Simulation summary

r²SCAN+U shifted to the HSE06 gap predicts that Li3UO4 in I4/mmm has an index of refraction at 589 nm for light polarized perpendicular to the c-axis of 1.94 and an index of refraction along c at a wavelength of 589 nm of 2.06.

r²SCAN shifted to the HSE06 gap predicts that monoclinic ZnLiNa₃TeO₆ in C2 has a refractive index along c* at a wavelength of 589 nm of 1.74, a refractive index along the b axis at 589 nm of 1.79 and an a-axis refractive index at 589 nm of 1.79.

r²SCAN+U shifted to the HSE06 gap predicts that orthorhombic VMgFrF₆ in Imma has an a-axis refractive index at 589 nm of 1.52, a refractive index along the b axis at 589 nm of 1.50 and an index of refraction along c at a wavelength of 589 nm of 1.52.

r²SCAN+rVV10 shifted to the HSE06 gap gives C9H13N3O in P-1 an index of refraction at 589 nm along a principal axis tilted 50° from a of 1.60, a n (λ = 589 nm, E at 31° to b) of 1.80 and an index of refraction at 589 nm along a principal axis tilted 40° from a of 1.90.

r²SCAN+rVV10 shifted to the HSE06 gap gives triclinic C₁₈H₁₅ClN₄O₂ in P1̄ an index of refraction at 589 nm along a principal axis tilted 37° from a of 1.61, an index of refraction at 589 nm along a principal axis tilted 56° from a of 2.22 and a n (λ = 589 nm, E at 38° to b) of 3.73.

r²SCAN shifted to the HSE06 gap predicts that rhombohedral V₂Ta₂PbO₁₁ in R3̄m has an index of refraction at 589 nm for light polarized perpendicular to the c-axis of 2.15 and an index of refraction along c at a wavelength of 589 nm of 2.18.

r²SCAN shifted to the HSE06 gap gives Rb3CmSb2O6 in P-3m1 an index of refraction at 589 nm for light polarized perpendicular to the c-axis of 1.96 and an index of refraction along c at a wavelength of 589 nm of 1.88.

r²SCAN+rVV10 shifted to the HSE06 gap predicts that orthorhombic C₈H₂₀Cl₄O₆Tc in Fdd2 has an a-axis refractive index at 589 nm of 1.77, a refractive index along the b axis at 589 nm of 1.74 and an index of refraction along c at a wavelength of 589 nm of 1.69.

r²SCAN+rVV10 shifted to the HSE06 gap predicts that monoclinic bismuth zinc titanate in Cm has a refractive index at 589 nm at 31° to the c axis of 2.25, an index of refraction at 589 nm along a principal axis tilted 32° from a of 2.28 and a refractive index along the b axis at 589 nm of 2.30.

r²SCAN+U shifted to the HSE06 gap predicts that rhombohedral UAgF₆ in R3̄ has an index of refraction at 589 nm for light polarized perpendicular to the c-axis of 1.62 and an index of refraction along c at a wavelength of 589 nm of 1.69.

r²SCAN+rVV10 shifted to the HSE06 gap gives rhombohedral InScNa₂Br₆ in R3 an index of refraction at 589 nm for light polarized perpendicular to the c-axis of 2.03 and an index of refraction along c at a wavelength of 589 nm of 2.04.

r²SCAN shifted to the HSE06 gap gives GdNbO4 in P2/c a refractive index at 589 nm at 11° to the c axis of 2.11, a refractive index along the b axis at 589 nm of 2.14 and an index of refraction at 589 nm along a principal axis tilted 17° from a of 2.26.

r²SCAN+rVV10 shifted to the HSE06 gap gives monoclinic C₁₁H₁₇N₃O₃ in Pc an index of refraction at 589 nm along a principal axis tilted 32° from a of 1.54, a refractive index along the b axis at 589 nm of 1.83 and a refractive index at 589 nm at 22° to the c axis of 1.89.

r²SCAN+rVV10 shifted to the HSE06 gap gives RbAuBr2Cl in I4/mmm an index of refraction at 589 nm for light polarized perpendicular to the c-axis of 1.01 and an index of refraction along c at a wavelength of 589 nm of 2.18.

r²SCAN+U shifted to the HSE06 gap predicts that tetragonal NbCrCa₂O₆ in I4/m has an index of refraction at 589 nm for light polarized perpendicular to the c-axis of 2.21 and an index of refraction along c at a wavelength of 589 nm of 2.24.

r²SCAN shifted to the HSE06 gap gives orthorhombic PuAgO₃ in Pnma an a-axis refractive index at 589 nm of 3.35, a refractive index along the b axis at 589 nm of 3.24 and an index of refraction along c at a wavelength of 589 nm of 3.28.

r²SCAN shifted to the HSE06 gap predicts that monoclinic Y₂CaF₈ in C2/m has a refractive index at 589 nm at 25° to the c axis of 1.52, an index of refraction at 589 nm along a principal axis tilted 11° from a of 1.54 and a refractive index along the b axis at 589 nm of 1.55.

r²SCAN+rVV10 shifted to the HSE06 gap predicts that monoclinic CaGe₃Cl₈ in Cm has an index of refraction at 589 nm along a principal axis tilted 14° from a of 1.97, a refractive index at 589 nm at 12° to the c axis of 2.03 and a refractive index along the b axis at 589 nm of 2.42.

r²SCAN+rVV10 shifted to the HSE06 gap gives monoclinic C₁₂H₉I₂N₃Pb in Cc an index of refraction at 589 nm along a principal axis tilted 3° from a of 2.04, a refractive index along the b axis at 589 nm of 2.25 and a n(589 nm) nearly ⊥ ab of 2.56.

r²SCAN+rVV10 shifted to the HSE06 gap gives C12H22Si2 in P21/c a refractive index along the b axis at 589 nm of 1.67, a refractive index at 589 nm at 9° to the c axis of 1.67 and a refractive index (589 nm, nearly ⊥ bc plane) of 1.72.

r²SCAN shifted to the HSE06 gap predicts that Sm2Zn(SO4)2(TeO3)2 in P-1 has a refractive index at 589 nm at 31° to the c axis of 1.78, a n (λ = 589 nm, E at 55° to b) of 1.84 and an index of refraction at 589 nm along a principal axis tilted 22° from a of 1.87.

r²SCAN shifted to the HSE06 gap gives Bi6O7Cl3F in Pnma an a-axis refractive index at 589 nm of 2.30, a refractive index along the b axis at 589 nm of 2.41 and an index of refraction along c at a wavelength of 589 nm of 2.30.

r²SCAN shifted to the HSE06 gap predicts that tetragonal Tc₂LaNaO₈ in I4̄ has an index of refraction at 589 nm for light polarized perpendicular to the c-axis of 2.04 and an index of refraction along c at a wavelength of 589 nm of 2.27.

r²SCAN+U shifted to the HSE06 gap gives rhombohedral Mn₃VSb₂P₆O₂₄ in R3 an index of refraction at 589 nm for light polarized perpendicular to the c-axis of 1.25 and an index of refraction along c at a wavelength of 589 nm of 1.29.

r²SCAN shifted to the HSE06 gap predicts that orthorhombic Mg₂RhO₅B in Pbam has an a-axis refractive index at 589 nm of 1.98, a refractive index along the b axis at 589 nm of 1.95 and an index of refraction along c at a wavelength of 589 nm of 2.11.

r²SCAN+rVV10 shifted to the HSE06 gap gives CsHgGeSe3 in C2/m a refractive index along the b axis at 589 nm of 2.48, an a-axis refractive index at 589 nm of 2.48 and a refractive index along c* at a wavelength of 589 nm of 2.84.

r²SCAN+rVV10 shifted to the HSE06 gap gives triclinic C₁₇H₁₄BrNO₄ in P1̄ a n (λ = 589 nm, E at 31° to b) of 1.69, a n (λ = 589 nm, E at 59° to b) of 1.98 and a refractive index at 589 nm at 21° to the c axis of 2.00.

r²SCAN+rVV10 shifted to the HSE06 gap predicts that Mg2BiBr in Cmcm has an a-axis refractive index at 589 nm of 3.52, a refractive index along the b axis at 589 nm of 2.56 and an index of refraction along c at a wavelength of 589 nm of 2.98.

r²SCAN shifted to the HSE06 gap predicts that Rb2ZrF6 in P-3m1 has an index of refraction at 589 nm for light polarized perpendicular to the c-axis of 1.49 and an index of refraction along c at a wavelength of 589 nm of 1.47.

r²SCAN+rVV10 shifted to the HSE06 gap gives trigonal K₃H₂I in P3̄m1 an index of refraction at 589 nm for light polarized perpendicular to the c-axis of 1.71 and an index of refraction along c at a wavelength of 589 nm of 1.74.

r²SCAN+rVV10 shifted to the HSE06 gap gives Sr8P5Br in I-4 an index of refraction at 589 nm for light polarized perpendicular to the c-axis of 3.03 and an index of refraction along c at a wavelength of 589 nm of 3.14.

r²SCAN shifted to the HSE06 gap gives monoclinic Pr₄B₄O₁₁F₂ in C2/c a refractive index (589 nm, nearly ⊥ bc plane) of 1.85, a refractive index along the b axis at 589 nm of 1.85 and a refractive index at 589 nm at 7° to the c axis of 1.88.